DFT results

K$_{3}$Sb (space group P6$_{3}$/mmc)
functional: PBEsol
cell volume: 335.4 Å³
number of formula units Z: 2

wurtzite CdSe (space group P63mc)
functional: LDA
volume of the conventional unit cell: 107.7 Å³
number of formula units Z: 2
volume per atom: 26.92 Å³

Hf$_{2}$SnVO$_{8}$ (space group Cmm2)
functional: HSE06
unit cell volume: 280.7 Å³
number of formula units Z: 2

CrMoN$_{2}$ (space group P$\bar{3}$m1)
functional: PET-OMat-S (machine-learned potential)
cell volume V (4 atoms): 37.01 Å³

LiAgPb$_{2}$Cl$_{6}$ (space group R3)
functional: LDA
unit cell volume (hexagonal axes): 721.1 Å³
number of formula units Z: 3

AgBSe$_{2}$ (space group Cc)
functional: PET-MAD-S 1.6 (machine-learned potential)
conventional cell volume: 376.2 Å³
number of formula units Z: 4

CoRuAs$_{4}$ (space group P2/m)
functional: r2SCAN
volume of the unit cell: 96.60 Å³
number of atoms in the cell: 6
volume per atom: 16.10 Å³

LaScGeN$_{2}$O$_{2}$ (space group P3m1)
functional: WC
unit-cell volume (7 atoms): 108.7 Å³
volume per atom: 15.53 Å³

BiGaN2 (space group P-4m2)
functional: PET-MAD-S 1.6 (machine-learned potential)
unit cell volume: 62.52 Å³
number of formula units Z: 1
volume per atom: 15.63 Å³

Cd$_{2}$Hg$_{2}$S$_{3}$Se (space group Amm2)
functional: Stillinger-Weber (force field)
cell volume V: 410.9 Å³
number of formula units Z: 2

LaAgIn$_{5}$ (space group P4/mmm)
functional: HISS+SOC
conventional cell volume (7 atoms): 179.9 Å³

Mg2CuAuF6 (space group Fm-3m)
functional: r2SCAN
unit-cell volume (40 atoms): 469.2 Å³